Calculated properties

| crystal | symmetry | method | result |
|---|---|---|---|
| O3-sodium cobalt oxide | - | DFT (PBE) | volume of the unit cell (hexagonal axes, Z = 3) 115.8 Å³ |
| In2Ga3As3Sb2 | Cm | DFT (r2SCAN) | volume of the unit cell 546.8 Å³; number of formula units Z 2 |
| iridium diphosphide | Pbca | DFT (r2SCAN) | volume of the unit cell (Z = 8) 362.9 Å³ |
| TaAu4 | I4/mmm | HISS | volume of the unit cell 173.9 Å³; number of atoms in the cell 10 |
| CrNbC2 | P4/mmm | revPBE | volume of the unit cell 41.78 Å³; number of atoms in the cell 4; volume per atom 10.44 Å³ |
| CoHfS3 | C2/m | r2SCAN+rVV10 | volume of the unit cell (20 atoms) 411.4 Å³ |
| WMoSe2S2 | P1 | HSE06+D3(BJ) | volume of the unit cell 213.7 Å³; number of atoms in the cell 12; volume per atom 17.80 Å³ |
| sylvanite (AgAuTe4) | - | r2SCAN+rVV10 | volume of the unit cell (12 atoms) 340.3 Å³ |
| Na2BaSrP2 | P-4m2 | PET-OMAD-S (machine-learned potential) | volume of the unit cell 180.7 Å³; number of formula units Z 1 |
| InSbO3 | R-3 | r2SCAN+D3(BJ) | volume of the unit cell (hexagonal axes, 30 atoms) 499.0 Å³ |
| Pt2CuZn | Cmmm | HSE12s | volume of the unit cell 111.3 Å³; number of atoms in the cell 8 |
| copper monoxide | F-43m | DFT (PBEsol) | volume of the unit cell (8 atoms) 89.44 Å³; volume per atom 11.18 Å³ |